tetragonal Au5Ga3Sr2 (P-4m2, tetragonal)
functional: r²SCAN
DOS at the Fermi level: 0.26 per eV per atom

Cu2MnCr3S8 (Pmna)
functional: r²SCAN
DOS at the Fermi level: 0.33 per eV per atom

Mg4Pd2Sn5 (P2/m)
functional: r²SCAN
DOS at the Fermi level: 0.37 per eV per atom

tetragonal Al4Ni15Sc (P4/mmm, tetragonal)
functional: r²SCAN
DOS at the Fermi level: 0.55 per eV per atom

orthorhombic Ag5Pd6Zn (Cmmm, orthorhombic)
functional: r²SCAN
DOS at the Fermi level: 0.39 per eV per atom

rhombohedral Br12RuY7 (R-3, rhombohedral)
functional: r2SCAN+rVV10
DOS at the Fermi level: 0.24 per eV per atom

NbRh (Amm2)
functional: r²SCAN
DOS at the Fermi level: 0.60 per eV per atom

trigonal AuBi3Se2 (P-3m1, trigonal)
functional: r2SCAN+rVV10
DOS at the Fermi level: 0.40 per eV per atom

monoclinic FeNb2Se10V (Pm, monoclinic)
functional: r2SCAN+rVV10
DOS at the Fermi level: 0.33 per eV per atom

tetragonal Ca2Cu3Ge4Ni (P-4m2, tetragonal)
functional: r²SCAN
DOS at the Fermi level: 0.46 per eV per atom

tetragonal GeSbZr (P4/nmm, tetragonal)
functional: r²SCAN
DOS at the Fermi level: 0.32 per eV per atom

tetragonal IrNb2Ti2 (I4/mmm, tetragonal)
functional: r²SCAN
DOS at the Fermi level: 0.80 per eV per atom

cubic Al12Mg17 (I-43m, cubic)
functional: r²SCAN
DOS at the Fermi level: 0.34 per eV per atom

tetragonal CrCu3Ni12 (P4/mmm, tetragonal)
functional: r²SCAN
DOS at the Fermi level: 0.86 per eV per atom

monoclinic NPd2Y6 (P21/c, monoclinic)
functional: r²SCAN
DOS at the Fermi level: 0.94 per eV per atom

Sc8RhAu2 (C2/m)
functional: r²SCAN
DOS at the Fermi level: 0.38 per eV per atom

orthorhombic GeInPb2S5 (Cmc21, orthorhombic)
functional: r²SCAN
DOS at the Fermi level: 0.12 per eV per atom

AgAuZn (Cm)
functional: r²SCAN
DOS at the Fermi level: 0.27 per eV per atom

Ce3ReN6 (Cmc21)
functional: r²SCAN
DOS at the Fermi level: 0.65 per eV per atom

tetragonal BSiW4 (P4/mcc, tetragonal)
functional: r²SCAN
DOS at the Fermi level: 0.48 per eV per atom

tetragonal GeLaPRh2 (P4/nmm, tetragonal)
functional: r²SCAN
DOS at the Fermi level: 0.56 per eV per atom

Mn3Pd2Au (P4/mmm)
functional: r²SCAN
DOS at the Fermi level: 0.24 per eV per atom

tetragonal Sc3ZnZr2 (P4/mmm, tetragonal)
functional: r²SCAN
DOS at the Fermi level: 0.83 per eV per atom

Au2In3Ga (P-4m2)
functional: r²SCAN
DOS at the Fermi level: 0.30 per eV per atom

hexagonal Gd7Pd3 (P63mc, hexagonal)
functional: r²SCAN
DOS at the Fermi level: 0.64 per eV per atom

tetragonal NbPd2Ru (P4/mmm, tetragonal)
functional: r²SCAN
DOS at the Fermi level: 0.83 per eV per atom

monoclinic BiSTe (C2/m, monoclinic)
functional: r2SCAN+rVV10
DOS at the Fermi level: 0.045 per eV per atom

Pt7Sb (Fm-3m)
functional: r²SCAN
DOS at the Fermi level: 1.17 per eV per atom

orthorhombic FeHf2Sc (Cmcm, orthorhombic)
functional: r²SCAN
DOS at the Fermi level: 0.95 per eV per atom

La2GaSi2 (C2/m)
functional: r²SCAN
DOS at the Fermi level: 0.30 per eV per atom

tetragonal Ge2NdNi2 (I4/mmm, tetragonal)
functional: r²SCAN
DOS at the Fermi level: 0.66 per eV per atom

tetragonal Fe2VW (P4/mmm, tetragonal)
functional: r²SCAN
DOS at the Fermi level: 0.79 per eV per atom